First-principles data

monoclinic CsCaMnBr5 in C2/c | r2SCAN+U+rVV10 shifted to the HSE06 gap | refractive index in the long-wavelength limit 1.72 | clamped-ion dielectric permittivity ε(∞) 2.96 | refractive index n (λ = 589 nm) 1.75 | optical anisotropy Δn in the long-wavelength limit 0.024 | birefringence at a wavelength of 589 nm 0.027 | Vd 33
triclinic K2InTiBr6 in P-1 | r2SCAN+U+rVV10 shifted to the HSE06 gap | refractive index in the long-wavelength limit 1.99 | clamped-ion dielectric permittivity ε(∞) 3.96 | refractive index n (λ = 589 nm) 2.18 | optical anisotropy Δn in the long-wavelength limit 0.052 | birefringence at a wavelength of 589 nm 0.066 | photon energy hν at the 1 per micron onset of direct absorption 2.39 eV
orthorhombic La2AuGaSe5 in Cmc21 | r2SCAN+rVV10 shifted to the HSE06 gap | refractive index in the long-wavelength limit 3.03 | clamped-ion dielectric permittivity ε(∞) 9.20 | refractive index n (λ = 589 nm) 3.52 | optical anisotropy Δn in the long-wavelength limit 0.038 | birefringence at a wavelength of 589 nm 0.274 | photon energy hν at the 1 per micron onset of direct absorption 1.47 eV
orthorhombic Mg2GaO2(BO3) in Pbam | r2SCAN shifted to the HSE06 gap | refractive index in the long-wavelength limit 1.73 | clamped-ion dielectric permittivity ε(∞) 2.98 | refractive index n (λ = 589 nm) 1.74 | optical anisotropy Δn in the long-wavelength limit 0.013 | birefringence at a wavelength of 589 nm 0.013 | Vd 65
triclinic C18H18Bi2Br6S4 in P-1 | r2SCAN+rVV10 shifted to the HSE06 gap | refractive index in the long-wavelength limit 2.12 | clamped-ion dielectric permittivity ε(∞) 4.48 | refractive index n (λ = 589 nm) 2.28 | optical anisotropy Δn in the long-wavelength limit 0.387 | birefringence at a wavelength of 589 nm 0.547 | Vd 6.9
triclinic C16H12ClN3S in P-1 | r2SCAN+rVV10 shifted to the HSE06 gap | refractive index in the long-wavelength limit 1.99 | clamped-ion dielectric permittivity ε(∞) 3.95 | refractive index n (λ = 589 nm) 2.17 | optical anisotropy Δn in the long-wavelength limit 0.796 | birefringence at a wavelength of 589 nm 1.141 | photon energy hν at the 1 per micron onset of direct absorption 2.88 eV
KMn2PdBr8 in P-1 | r2SCAN+U+rVV10 shifted to the HSE06 gap | refractive index in the long-wavelength limit 2.35 | clamped-ion dielectric permittivity ε(∞) 5.52 | refractive index n (λ = 589 nm) 2.16 | optical anisotropy Δn in the long-wavelength limit 0.159 | birefringence at a wavelength of 589 nm 0.467 | photon energy hν at the 1 per micron onset of direct absorption 1.38 eV
rhombohedral Ba3In(BO3)3 in R-3 | r2SCAN shifted to the HSE06 gap | refractive index in the long-wavelength limit 1.77 | clamped-ion dielectric permittivity ε(∞) 3.13 | refractive index n (λ = 589 nm) 1.79 | optical anisotropy Δn in the long-wavelength limit 0.007 | birefringence at a wavelength of 589 nm 0.008 | Vd 56
monoclinic Hg2AsCl2 in C2/m | r2SCAN+rVV10 shifted to the HSE06 gap | refractive index in the long-wavelength limit 2.51 | clamped-ion dielectric permittivity ε(∞) 6.31 | refractive index n (λ = 589 nm) 2.73 | optical anisotropy Δn in the long-wavelength limit 0.186 | birefringence at a wavelength of 589 nm 0.270 | photon energy hν at the 1 per micron onset of direct absorption 2.79 eV
rhombohedral Rb2HoGaI6 in R-3 | r2SCAN+rVV10 shifted to the HSE06 gap | refractive index in the long-wavelength limit 2.05 | clamped-ion dielectric permittivity ε(∞) 4.19 | refractive index n (λ = 589 nm) 2.16 | optical anisotropy Δn in the long-wavelength limit 0.041 | birefringence at a wavelength of 589 nm 0.047 | Vd 12
Ba4FeTa10O30 in Imm2 | r2SCAN+U shifted to the HSE06 gap | refractive index in the long-wavelength limit 2.16 | clamped-ion dielectric permittivity ε(∞) 4.68 | refractive index n (λ = 589 nm) 2.24 | optical anisotropy Δn in the long-wavelength limit 0.053 | birefringence at a wavelength of 589 nm 0.064 | photon energy hν at the 1 per micron onset of direct absorption 3.99 eV
Ca2Br3Cl in C2/m | r2SCAN+rVV10 shifted to the HSE06 gap | refractive index in the long-wavelength limit 1.74 | clamped-ion dielectric permittivity ε(∞) 3.04 | refractive index n (λ = 589 nm) 1.77 | optical anisotropy Δn in the long-wavelength limit 0.030 | birefringence at a wavelength of 589 nm 0.031 | Vd 38